| Formula | Symmetry | Method | Hole mass (harmonic mean over directions) [m_e] |
|---|---|---|---|
| Hf3SSe5 | P3m1 | TM | 0.277 |